{"compound": "Zn5S4Te", "space_group": "R3m", "method": "DFT (PBEsol)", "volume of the unit cell (hexagonal axes) [Å³]": 624.7, "number of formula units Z": 3}
{"compound": "In2AlAsTe3", "space_group": "Pmm2", "method": "hybrid DFT (HSE06)", "volume of the conventional unit cell (Z = 1) [Å³]": 228.0}
{"compound": "GeHfSiO6", "space_group": "P2", "method": "DFT (PBEsol)", "unit cell volume (Z = 1) [Å³]": 162.1, "volume per atom [Å³]": 18.01}
{"compound": "La6C2BiSb", "space_group": "Fm-3m", "method": "MACE-MPA-0 (machine-learned potential)", "cell volume V (40 atoms) [Å³]": 1092}
{"compound": "GeC", "space_group": "P42/mnm", "method": "DFT (PBEsol)", "volume of the conventional unit cell (8 atoms) [Å³]": 99.81}
{"compound": "MgCd6Se5Te2", "space_group": "R3m", "method": "DFT (r2SCAN)", "unit cell volume (hexagonal axes, Z = 3) [Å³]": 1277}
{"compound": "InSbSe2", "space_group": "R-3m", "method": "LAK", "unit-cell volume (hexagonal axes, 12 atoms) [Å³]": 363.0, "volume per atom [Å³]": 30.25}
{"compound": "Ru3PdAl4", "space_group": "Im-3m", "method": "DFT (PBEsol)", "cell volume V (Z = 2) [Å³]": 212.7}
{"compound": "BaMn2As2", "space_group": "I4/mmm", "method": "revPBE", "unit cell volume (10 atoms) [Å³]": 232.6}
{"compound": "Sr4AsP3F4", "space_group": "Cm", "method": "DFT (PBEsol)", "remark": "doubtful: it relaxed to a cell whose proportions differ from the given one's by over 8%", "volume of the conventional unit cell (24 atoms) [Å³]": 457.3}
{"compound": "ordered Cd0.5Zn0.5S", "space_group": "P3m1", "method": "vdW-DF-C09", "volume of the conventional unit cell (12 atoms) [Å³]": 267.8, "volume per atom [Å³]": 22.32}
{"compound": "gamma-CuI", "space_group": "F-43m", "method": "B3LYP", "volume of the unit cell (8 atoms) [Å³]": 241.0}
{"compound": "AcAl2Ge2", "space_group": "P-3m1", "method": "DFT (r2SCAN)", "conventional cell volume (Z = 1) [Å³]": 118.8}
{"compound": "PInO3", "space_group": "Cmc21", "method": "DFT (r2SCAN)", "conventional cell volume (Z = 4) [Å³]": 268.2, "volume per atom [Å³]": 13.41}
{"compound": "FeGaZn", "space_group": "Pmmm", "method": "DFT (PBEsol)", "unit-cell volume (Z = 1) [Å³]": 44.31}
{"compound": "BiBr", "space_group": "C2/m", "method": "r²SCAN+rVV10", "volume of the unit cell (16 atoms) [Å³]": 553.3, "volume per atom [Å³]": 34.58}
{"compound": "Ni4V9O27", "space_group": "P-1", "method": "r²SCAN+U", "unit-cell volume (80 atoms) [Å³]": 883.2}
{"compound": "Mg2Ir2B", "space_group": "P4/mbm", "method": "DFT (r2SCAN)", "unit cell volume [Å³]": 142.8, "number of formula units Z": 2, "volume per atom [Å³]": 14.28}
{"compound": "SrCu4Ge3", "space_group": "P4/mmm", "method": "hybrid DFT (HSE06)", "unit cell volume [Å³]": 138.8, "number of formula units Z": 1, "volume per atom [Å³]": 17.35}
{"compound": "sudburyite (palladium antimonide)", "space_group": "P63/mmc", "method": "DFT (PBE)", "unit cell volume (Z = 2) [Å³]": 84.36}
{"compound": "Cd2HgZnTe3S", "space_group": "Pmm2", "method": "DFT (r2SCAN)", "volume of the unit cell [Å³]": 246.0, "number of atoms in the cell": 8}
{"compound": "ordered MoSi0.5Ge1.5", "space_group": "Amm2", "method": "RPBE", "volume of the unit cell [Å³]": 184.9, "number of atoms in the cell": 12}
{"compound": "Hf2NbIrO8", "space_group": "Cmm2", "method": "PET-OMAD-S (machine-learned potential)", "volume of the conventional unit cell (24 atoms) [Å³]": 283.5}
{"compound": "ScAl3N4", "space_group": "Pm-3m", "method": "DFT (PBE)", "unit-cell volume [Å³]": 75.07, "number of formula units Z": 1}
{"compound": "SrLaAg2Ge2", "space_group": "P-3m1", "method": "DFT (r2SCAN)", "cell volume (Z = 1) [Å³]": 149.9}
{"compound": "K3TaNb2O9", "space_group": "Amm2", "method": "DFT (PBEsol)", "unit cell volume [Å³]": 383.1, "number of atoms in the cell": 30}
{"compound": "FeTeO3F", "space_group": "P21/c", "method": "PBE+U", "cell volume V [Å³]": 332.9, "number of formula units Z": 4, "volume per atom [Å³]": 13.87}
{"compound": "LaPd3Sb2", "space_group": "C2/m", "method": "DFT (r2SCAN)", "volume of the conventional unit cell (Z = 6) [Å³]": 767.9}
{"compound": "Tl2RuCl2Br4", "space_group": "C2/m", "method": "DFT (r2SCAN)", "cell volume (18 atoms) [Å³]": 525.1}
{"compound": "Cr2Co", "space_group": "I4/mmm", "method": "DFT (r2SCAN)", "unit cell volume (Z = 2) [Å³]": 65.30}
{"compound": "Y2Ni2Ge", "space_group": "Immm", "method": "DFT (r2SCAN)", "cell volume [Å³]": 181.4, "number of atoms in the cell": 10}
{"compound": "thallium monoselenide", "space_group": "P63/mmc", "method": "rSCAN", "cell volume V [Å³]": 132.5, "number of formula units Z": 2}